First-principles data

r²SCAN run on PdLa2O2 in I4/mmm, no. 139 finished: unit cell volume (Z = 2) = 206.7 Å³
r²SCAN+rVV10 run on GaAuTe2 in Ibam, no. 72 finished: unit cell volume (16 atoms) = 458.1 Å³
r²SCAN run on Al7CuTh4 in R-3m, no. 166 finished: unit cell volume (hexagonal axes) = 762.5 Å³, number of formula units Z = 3, volume per atom = 21.18 Å³
GGA-PBEsol run on Fr2NaBiH2F4 in I4/mmm finished: unit cell volume = 391.9 Å³, number of atoms in the cell = 20
r²SCAN+rVV10 run on CsSeS in C2/c finished: unit cell volume = 872.6 Å³, number of formula units Z = 8
WC run on Ni2Pt2GeSi in P4mm, no. 99 finished: unit cell volume = 79.09 Å³, number of formula units Z = 1
PBE+D3(BJ) run on GaInPAs in I2_12_12_1, no. 24 finished: unit cell volume = 391.4 Å³, number of formula units Z = 4
GGA-PBE run on Nb3TaC4 in P-6m2, no. 187 finished: unit cell volume = 105.6 Å³, number of atoms in the cell = 8
GGA-PBE run on TiZrN in Cmmm, no. 65 finished: unit cell volume = 171.2 Å³, number of formula units Z = 4
PET-OMAD-S (machine-learned potential) run on GaCuC4N4 in P-43m, no. 215 finished: unit cell volume (10 atoms) = 194.4 Å³
r²SCAN+U run on Ba2AlCr2F11 in P32 finished: unit cell volume (Z = 3) = 673.4 Å³
GGA-PBEsol run on Ta2LiKO6 in R3, no. 146 finished: unit cell volume (hexagonal axes) = 369.5 Å³, number of atoms in the cell = 30, volume per atom = 12.32 Å³
r²SCAN+SOC run on D022 Pd3Nb in I4/mmm, no. 139 finished: unit cell volume = 122.1 Å³, number of atoms in the cell = 8, volume per atom = 15.27 Å³
GGA-PBEsol run on SnAg2BaS4 in I222, no. 23 finished: unit cell volume = 387.9 Å³, number of atoms in the cell = 16
GGA-PBE run on MoNb2N3 in P-3m1 finished: unit cell volume = 63.68 Å³, number of atoms in the cell = 6
HSE run on Cu2MgSe2 in R-3m, no. 166 finished: unit cell volume (hexagonal axes, 15 atoms) = 273.8 Å³
HSE run on cubic YOH in F-43m finished: unit cell volume = 145.9 Å³, number of atoms in the cell = 12, volume per atom = 12.16 Å³
r²SCAN run on LiEuTeH in P4/nmm, no. 129 finished: unit cell volume (Z = 2) = 166.5 Å³
vdW-DF3-opt2 run on CdSc2S4 in Fd-3m finished: unit cell volume = 1233 Å³, number of formula units Z = 8, volume per atom = 22.02 Å³
r²SCAN run on In3C2 in P4/mmm, no. 123 finished: unit cell volume = 219.7 Å³, number of atoms in the cell = 10, volume per atom = 21.97 Å³
PET-OMAD-S+D3(BJ) (machine-learned potential) run on Hg4SeTe2S in P1, no. 1 finished: unit cell volume = 455.2 Å³, number of atoms in the cell = 16
r²SCAN run on CuTlSb2S4 in Cmcm, no. 63 finished: unit cell volume = 747.5 Å³, number of formula units Z = 4
r²SCAN run on CdHgGeSiP4 in I-4, no. 82 finished: unit cell volume = 348.6 Å³, number of formula units Z = 2
HSE run on Ho2B3F15 in P6_3/mmc, no. 194 finished: unit cell volume (Z = 2) = 819.6 Å³